{"formula": "Mg4IrPtSn2", "sg": "P-6m2", "case": "119Sn Mössbauer spectrum", "xc": "r²SCAN", "mean isomer shift δ with respect to CaSnO₃ or SnO₂ [mm/s]": 1.64}
{"formula": "CrTeSe4", "sg": "P2/m", "xc": "r²SCAN+rVV10", "C44 [GPa]": 45.5, "C55 [GPa]": 16.8, "C66 [GPa]": 10.0, "C15 [GPa]": -0.9, "C25 [GPa]": -6.8, "C35 [GPa]": 5.1}
{"formula": "RuGdO₄", "sg": "P1̄", "xc": "r²SCAN", "conduction-band density-of-states effective mass [m₀]": 1.9, "effective density of states in the conduction band at 300 K [per cm³]": 6.8e+19, "CB1–CB2 separation within the CBM spin channel [eV]": 0.13, "energy separation to the opposite-spin conduction band minimum [eV]": 0.02, "effective mass (holes) [m₀]": 2.7, "hole density-of-states effective mass [m₀]": 2.0}
{"formula": "Rb2SiH4", "sg": "P21/m", "xc": "r²SCAN", "CBM effective mass [m₀]": 0.79}
{"formula": "Al₉Ni₃Y (0001) surface", "sg": "R32", "case": "top layer a half layer of Al, then 3 Al and 3 Ni", "xc": "r²SCAN", "Al surface-atom displacement along the outward normal, referenced to the slab center [Å]": -0.12}
{"formula": "In₅Se₅Cl", "sg": "P2₁/m", "xc": "r²SCAN+rVV10", "conduction-band density-of-states effective mass [m₀]": 0.90, "effective density of states in the conduction band at 300 K [per cm³]": 2.1e+19, "energy separation to the next conduction band [eV]": 0.02, "effective mass (holes) [m₀]": 0.92, "hole density-of-states effective mass [m₀]": 1.3, "VB effective density of states at 300 K [per cm³]": 3.8e+19}
{"formula": "Zr₅Ge₃Si", "sg": "P6₃/mcm", "xc": "r²SCAN", "R at λ = 450 nm [%]": 46, "R at λ = 550 nm [%]": 51, "R at λ = 633 nm [%]": 53, "R at λ = 650 nm [%]": 53}
{"formula": "Pnma ZrPtGe(001) on P-3m1 SrMg2As2(0001)", "xc": "r²SCAN+rVV10", "shortest nearest-neighbor distance across the interface [Å]": 2.56, "potential step due to the interface dipole [eV]": 1.82}
{"formula": "PtZr₂HfSe₈", "sg": "P2/m", "case": "As on the Se site (next to 2 Pt and 1 Zr), 1/16 substitution", "xc": "LDA", "remark": "doubtful: it includes the strain energy of another functional's geometry", "substitution energy [eV]": 0.87}
{"formula": "C₁₄H₁₂IN₃O₆", "sg": "P1̄", "xc": "r²SCAN+rVV10", "average C Bader charge [e]": 0.18, "average H Bader charge [e]": 0.20, "average O Bader charge [e]": -0.74, "average N Bader charge [e]": -0.18, "average I Bader charge [e]": 0.12}
{"formula": "bismuth uranate (011̄1) surface", "sg": "P3̄m1", "xc": "r²SCAN", "γ_surf [J m⁻²]": 0.50}
{"formula": "SnZnCu₂Te₃Se", "sg": "Cm", "xc": "HSE06 + spin-orbit coupling", "intrinsic Seebeck coefficient at 300 K with DOS scattering [μV/K]": -355, "intrinsic Seebeck coefficient at 600 K with DOS scattering [μV/K]": -229, "intrinsic Seebeck coefficient at 900 K with DOS scattering [μV/K]": -171}
{"formula": "Th₂NaK₃O₆", "sg": "C2/c", "case": "Ho on the Na site", "xc": "r²SCAN with HSE06 band edges", "remark": "further charges may be stable", "ZPL for capture of a valence-band hole (initial charge state +1) [eV]": 4.35, "reorganization energy for hole capture by the q = +1 defect [eV]": 0.91, "mean energy of the phonons coupled to hole capture by a centre of charge +1 [meV]": 53, "HR factor S, lower limit (h⁺ capture, charge state +1)": 17.3, "classical hole capture barrier (q = +1) [eV]": 3.24, "emission peak energy for radiative hole capture in charge state +1 [eV]": 3.44}
{"formula": "Al₂CoRu₂ (001) surface", "sg": "I4/mmm", "case": "14.0 Å thick layer", "xc": "HSE", "density of states within about 0.2 eV of the Fermi energy [states/eV per atom]": 0.124, "spin polarisation of the electronic states near the Fermi level [%]": 90.46, "largest local magnetic moment (spin contribution) [Bohr magnetons]": 2.443}
{"formula": "Pd₃CoS₄", "sg": "P4₂/m", "case": "double counting: fixed, bands: pbesol, kelvin: 600", "xc": "PBEsol+DMFT at 600 K with a fixed double counting, paramagnetic", "DMFT bandgap Eg in the PM phase [eV]": 0.3, "max. long-lived local moment mz (DMFT, PM phase) [Bohr magnetons]": 1.09, "largest single-axis instantaneous local moment from dynamical mean-field theory [Bohr magnetons]": 1.48}
{"formula": "YRu2GeAs", "sg": "I4mm", "xc": "HSE", "E_form [eV/atom]": -0.92}
{"formula": "rubidium hydrogen sulphate", "sg": "Pc", "xc": "r²SCAN", "average Bader volume of Rb [Å³]": 26.3, "average Bader volume of H [Å³]": 1.4, "average Bader volume of S [Å³]": 3.7, "average Bader volume of O [Å³]": 17.6}
{"formula": "La₈Te₁₁S", "sg": "C2", "xc": "PET-OMat-S+D3(BJ) (machine-learned potential)", "polycrystalline shear modulus in the Voigt-Reuss-Hill approximation [GPa]": 14.37, "Young's modulus (Voigt–Reuss–Hill average) [GPa]": 37.00, "Γ-point frequency of the computational cell's topmost phonon branch [cm-1]": 205.8, "ΔH_mix relative to La₂Te₃ (Fddd) and La₂S₃ (Fddd) [meV per atom]": 7.074, "VRH Poisson's ratio": 0.288, "polycrystalline longitudinal sound velocity [km/s]": 2.968}
{"formula": "LiCa2SiN3", "sg": "P21/c", "case": "at 300 K", "xc": "r²SCAN", "phononic part of the thermal conductivity [W m-1 K-1]": 3.4, "kL (no isotope scattering) [W m-1 K-1]": 3.4, "lattice thermal conductivity at a grain size of 100 nm [W m-1 K-1]": 2.7, "lattice thermal diffusivity [mm²/s]": 1.4, "ρc_v [MJ/(m³ K)]": 2.38, "anharmonic phonon line width in % of frequency (heat-capacity-weighted average)": 2.5}
{"formula": "Al₉Co₄Y₁₁", "sg": "Cmmm", "xc": "r²SCAN", "partial DOS of Y 4d states at EF per eV and Y atom": 0.52, "partial DOS of Co 3d states at EF per eV and Co atom": 0.66, "partial DOS of Al 3p states at EF per eV and Al atom": 0.29}
{"formula": "SrLaAs2O8", "sg": "I-4", "case": "Sn substituting for As (site 1 of 2), 1 in 4", "xc": "OFR2", "remark": "doubtful: it includes the strain energy of another functional's geometry", "substitution energy [eV]": 1.98}
{"formula": "Ni₃CaBa₂F₁₂", "sg": "R3̄m", "xc": "r²SCAN+U", "net magnetization [μB/atom]": 0.11}
{"formula": "MoGa2", "sg": "Cmcm", "xc": "r²SCAN", "wavelength of the reflectance dip [nm]": 690, "reflectance at the dip [%]": 42}
{"formula": "Pd₂Rh₃B₂", "sg": "C2/m", "xc": "r²SCAN", "C11 [GPa]": 328, "C12 [GPa]": 183, "C13 [GPa]": 166, "C22 [GPa]": 355, "C23 [GPa]": 168, "C33 [GPa]": 262}
{"formula": "Be₃ZnSe₄", "sg": "P4̄3m", "xc": "r²SCAN", "high-frequency dielectric constant": 5.78, "ionic contribution to the dielectric constant": 2.33, "refractive index": 2.40, "birefringence": 0.000, "reflectance R (hν < Eg)": 0.170, "electronic polarizability [Å³ per formula unit]": 21.7}
{"formula": "HgZn₂Co₃Zr₃", "sg": "Amm2", "case": "(001) in-plane biaxial strain of -1.5%", "xc": "r²SCAN", "net magnetization [μB/atom]": 0.22}
{"formula": "La2Ru2Zn", "sg": "Immm", "xc": "r²SCAN", "dNN(Ru–Zn) [Å]": 2.61, "dNN(La–Ru) [Å]": 2.92}
{"formula": "CoNi2Cu", "sg": "Pmmm", "xc": "r²SCAN", "magnetization [T]": 0.87, "spin polarization at EF [%]": -58}
{"formula": "SnAl₄O₇", "sg": "Pmn2₁", "xc": "r²SCAN", "average Bader volume of Al [Å³]": 3.6, "average Bader volume of Sn [Å³]": 26.0, "average Bader volume of O [Å³]": 17.5}
{"formula": "Co₂RbSbCl₈", "sg": "R3̄", "xc": "r²SCAN+U+rVV10", "magnitude of the Co spin magnetic moment with spin-orbit coupling [Bohr magnetons]": 2.54}
{"formula": "NaLiTeSe3", "sg": "P21/m", "xc": "HSE", "calculated Eg [eV]": 1.12}
{"formula": "Ga4BP5", "sg": "R3m", "xc": "PET-OMat-S (machine-learned potential)", "remark": "without LO-TO splitting", "highest-frequency Γ mode without LO–TO splitting [cm-1]": 708}